DFT results

Task: estimate the HISS+SOC result for WTi3N4 in P3m1.
Answer: near-Fermi-level density of states (DOS, window half-width ≈ 0.2 eV) 0.374 states/eV per atom

Task: estimate the HISS result for diyttrium carbide electride (+1.5% shear deformation between [112̄0] and [11̄00]).
Answer: near-Fermi-level density of states (DOS, window half-width ≈ 0.2 eV) 0.373 states/eV per atom, average v_F 1.976 10⁵ m/s, strain energy 1.097 meV/atom and τ_shear 1.015 GPa